Calculated properties

Formula	Symmetry	Functional	Result
CoNi3Sn2	P-3m1	r2SCAN	unit cell volume (Z = 1) 80.81 Å³; volume per atom 13.47 Å³
Mg4In7Bi	C2/m	r2SCAN	unit cell volume 597.8 Å³; number of formula units Z 2
InAl4Sb5	Cm	AM05	unit cell volume 609.6 Å³; number of formula units Z 2
CsMgP	P4/nmm	r2SCAN	unit cell volume (6 atoms) 175.6 Å³
LaRh3Cu2	P6/mmm	r2SCAN	unit cell volume (6 atoms) 99.06 Å³
CuAlS2	P-4m2	TM	unit cell volume 72.31 Å³; number of atoms in the cell 4; volume per atom 18.08 Å³
HfCuGe	P6_3/mmc	r2SCAN+SOC	unit cell volume (6 atoms) 95.09 Å³; volume per atom 15.85 Å³
V4HfSiN2	P-6m2	vdW-DF3-opt2	unit cell volume (8 atoms) 96.63 Å³
Ca2Pt3Zn	R-3m	r2SCAN+SOC	unit cell volume (hexagonal axes, 18 atoms) 329.2 Å³; volume per atom 18.29 Å³
Cd6HgSeTe6	Cm	PBE	unit cell volume (Z = 2) 989.6 Å³
K2PbBi2	Ibam	HISS	unit cell volume 884.9 Å³; number of formula units Z 4
PdHg2	C2/m	r2SCAN	unit cell volume (12 atoms) 242.5 Å³
TaNb4	I4/m	SevenNet-0 (machine-learned potential)	unit cell volume 183.0 Å³; number of formula units Z 2
Ba3Mo2O6N2	R-3m	r2SCAN	unit cell volume (hexagonal axes, 39 atoms) 665.7 Å³
NbSiC2	R3m	PET-MAD-S 1.6 (machine-learned potential)	unit cell volume (hexagonal axes, 12 atoms) 146.3 Å³
SnS2	P2_1	MS0	unit cell volume (Z = 4) 366.6 Å³; volume per atom 30.55 Å³
Cu3Ge	I4/mmm	PET-OMat-S (machine-learned potential)	unit cell volume (Z = 2) 102.4 Å³
Tl3La2CeSe6	C2/m	r2SCAN+rVV10	unit cell volume (24 atoms) 755.0 Å³
Ti2MnFePt2Al2	P-4m2	MACE-MPA-0 (machine-learned potential)	unit cell volume 110.6 Å³; number of formula units Z 1
monoclinic HfO2	P21/c	PET-OMat-S (machine-learned potential)	unit cell volume (12 atoms) 140.0 Å³
Cs2ZnSnTeSe3	Cm	GAM	unit cell volume 606.7 Å³; number of atoms in the cell 16
Mg2Cd2SeTe3	Fmm2	PET-OMAD-S (machine-learned potential)	unit cell volume (32 atoms) 1024 Å³
cubic Y2O3	Ia-3	HSE06	unit cell volume (Z = 16) 1187 Å³
Mn3Fe2Co2	Fmmm	PBEsol	unit cell volume (28 atoms) 299.1 Å³